First-principles data

monoclinic K2PaNpN4 (potassium protactinium neptunium nitride) (space group P2/m, No. 10) was studied in r2SCAN, where its effective mass of electrons equals 3.30 m_0.

orthorhombic Cs2Li14Pb3O14 (cesium lithium lead oxide) (space group Immm, No. 71) was studied in r2SCAN, where its effective mass of electrons equals 0.62 m_0.